DFT results

| Formula | Space group | System | Functional | Change of the net moment by a vacancy [μB] |
|---|---|---|---|---|
| BaCa2Si3O9 | P-1 | neutral Ca vacancy | DFT (r2SCAN) | 2 |
| Ba3ZrIr2O9 | P63/mmc | neutral O vacancy | DFT (r2SCAN) | 0.00 |
| trigonal FeGa(AsO<sub>4</sub>)<sub>2</sub> | P3<sub>2</sub>21 | neutral missing O atom | r2SCAN+U | 0.00 |
| Zr2InN | P63/mmc | neutral In vacancy | DFT (r2SCAN) | 1.35 |
| Cu2 Hg1 Sn1 Te4 | #82 | neutral mercury vacancy defect (VHg) | r2SCAN+rVV10 | 0.00 |
| W2NiPt3 | C2/m | neutral Ni vacancy | DFT (r2SCAN) | -2.5 |
| orthorhombic Th<sub>2</sub>Ta<sub>2</sub>O<sub>9</sub> | C222<sub>1</sub> | neutral missing O atom | DFT (r2SCAN) | 0.00 |
| orthorhombic CsBiMgSe<sub>3</sub> | Cmcm | neutral missing Se atom | r2SCAN+rVV10 | 0.00 |